First-principles data

Crystal, Space group, Case, Method, Remark, Result
wurtz-stannite HgCu₂SiS₄, -, -, derived from a search for surface states (r2SCAN+rVV10), may differ on a face or cut of like energy, share of the crystal's semilocal gap that the face keeps 100 %
Ca2IrB10, Pbam, -, DFT-r2SCAN, -, elastic constant (C44) 84.6 GPa; elastic constant (C55) 85.4 GPa; elastic constant (C66) 190 GPa
TlSe-type InTlSe₂, -, -, G0W0 from r2SCAN (with r2SCAN's spin-orbit coupling added), -, calculated least direct gap by G0W0 with spin-orbit coupling 1.32 eV; calculated excess of the least direct gap over the band gap by G0W0 with spin-orbit coupling 0.00 eV
rhombohedral ScLaP₂, #166, -, DFT-HSE06, -, calculated band gap 0.0 eV
CaBiAsO6, P312, -, DFT (LDA), -, lowest optical phonon at the zone centre (negative if imaginary) 100.1 cm⁻¹; mean electronic relative permittivity 4.360; long-wavelength refractive index (mean over directions) 2.088; birefringence (extraordinary less ordinary index) -0.340
triclinic Hf₂CrNaF₁₁, #2, -, r2SCAN+U shifted to the HSE06 gap, -, onset of direct absorption at 1 per μm 4.30 eV; calculated onset above band gap 0.02 eV; onset of direct absorption at 10 per μm 10.12 eV; direct absorption at 589 nm 0.00 per μm; efficiency of an ideal solar cell 0.5 μm thick by direct absorption 0.0 %
orthorhombic Ga₂S₃, #44, "fluorine on the sulfur site, site 2a at 0 0 0.24", r2SCAN with HSE06 band edges, -, unpaired electrons (charge +1) 0.00; unpaired electrons (charge 0) 1; unpaired electrons (charge -1) 0.00; unpaired electrons (charge -3) 0.00
scheelite-type LaAsO₄, -, oxygen self-interstitial, DD-RSH-CAM, -, transition level above valence band (+2/+1) 2.41 eV; transition level below conduction band (+2/+1) 5.62 eV; transition level above valence band (+1/0) 2.55 eV; transition level below conduction band (+1/0) 5.47 eV; transition level above valence band (0/-2) 4.61 eV; transition level below conduction band (0/-2) 3.42 eV